First-principles data

1. CaMgGe2O6 (C2/c), at 300 K: r2SCAN frequency below which phonons contribute 50% of κL 73 1/cm, frequency below which phonons contribute 90% of κL 227 1/cm
2. AgPN2 (I-42d), 300 K: r2SCAN frequency below which phonons contribute 50% of κL 58 1/cm, frequency below which phonons contribute 90% of κL 385 1/cm
3. Cs2Mo3O9(SeO3) (P63), at 300 K: r2SCAN frequency below which phonons contribute 50% of κL 57 1/cm, frequency below which phonons contribute 90% of κL 269 1/cm
4. CrB-type vanadium monoboride, 600 K: r2SCAN frequency below which phonons contribute 50% of κL 177 1/cm, frequency below which phonons contribute 90% of κL 279 1/cm
5. CaSnRuO6 (P-31c), 300 K: r2SCAN frequency below which phonons contribute 50% of κL 56 1/cm, frequency below which phonons contribute 90% of κL 143 1/cm
6. BiScSe3 (P21/m), 300 K: r2SCAN+rVV10 frequency below which phonons contribute 50% of κL 27 1/cm, frequency below which phonons contribute 90% of κL 110 1/cm
7. β-VO(PO4) (Pnma), at 300 K: r2SCAN frequency below which phonons contribute 50% of κL 76 1/cm, frequency below which phonons contribute 90% of κL 344 1/cm
8. FeZr2S4 (Cm), 600 K: r2SCAN frequency below which phonons contribute 50% of κL 54 1/cm, frequency below which phonons contribute 90% of κL 103 1/cm
9. Zr3O (R32), 600 K: r2SCAN frequency below which phonons contribute 50% of κL 82 1/cm, frequency below which phonons contribute 90% of κL 145 1/cm
10. NiCu3 (Pm-3m), 600 K: r2SCAN frequency below which phonons contribute 50% of κL 141 1/cm, frequency below which phonons contribute 90% of κL 206 1/cm
11. MgIn2F8 (C2/m), 300 K: r2SCAN frequency below which phonons contribute 50% of κL 61 1/cm, frequency below which phonons contribute 90% of κL 184 1/cm
12. CuCd2GaTe4 (I-42m), 300 K: r2SCAN+rVV10 frequency below which phonons contribute 50% of κL 27 1/cm, frequency below which phonons contribute 90% of κL 72 1/cm